Simulation summary

AgScTe2 (space group P-3m1) by r²SCAN + spin-orbit coupling → spin splitting ΔEVB 0.00 meV, spin-splitting coefficient αVB 0.00 eV Å, conduction-electron spin splitting 0.00 meV, conduction band spin splitting parameter αc 0.00 eV Å